crystal & symmetry & system & theory & remark & result \\
\hline
P63/mmc AgAlO2(10-10) on R3m MoS2(0001) & - & - & r2SCAN+rVV10 with HSE06 band edges & - & E$_{v}$(AgAlO$_{2}$) - E$_{v}$(MoS$_{2}$) -0.76 eV; E$_{c}$(AgAlO$_{2}$) - E$_{c}$(MoS$_{2}$) 0.71 eV \\
cubic La$_{4}$RhGa$_{12}$ & Im-3m, #229 & - & r²SCAN & - & lightness in the CIE L*a*b* color space 85; color coordinate a* -2; b* 2; C* 3 \\
La2MgSnO6 & P21/c & - & r²SCAN & - & electric field gradient V$_{zz}$ at La -12.6 ×10²¹ V/m²; EFG asymmetry (La) 0.18; unsigned quadrupole coupling constant (QCC) of La 62.6 MHz; highest-frequency La NQR line 13.4 MHz; electric field gradient V$_{zz}$ at Mg -0.117 ×10²¹ V/m²; EFG asymmetry (Mg) 0.91 \\
monoclinic K$_{2}$MnCr$_{2}$S$_{6}$ & Cm, #8 & temperature: 300 & r²SCAN & without scattering by spins & highest principal lattice thermal conductivity (LTC) at 300 K from an r2SCAN phonon BTE calculation 6.02 W/(m K); r2SCAN-BTE orientationally averaged lattice thermal conductivity at 300 K in the isotopically pure limit 4.59 W/(m K); aa component of the lattice thermal conductivity tensor at 300 K (BTE with r2SCAN force constants) 6.02 W/(m K); b-axis lattice thermal conductivity at 300 K from the Boltzmann transport equation with r2SCAN 5.80 W/(m K); c-axis lattice thermal conductivity at 300 K from the Boltzmann transport equation with r2SCAN 2.09 W/(m K) \\